r²SCAN gives NaBeF3 (space group P-1, No. 2) an electronic permittivity of 1.77.
r2SCAN+U predicts that Cs5Na4Ce3F18 (space group P1, No. 1) (remark: the magnetic order is undecided) has a largest atomic moment of 0.93 μB, a magnetisation of 0.06 T and a lead of parallel spins over the best other order of 0.0 meV per magnetic atom.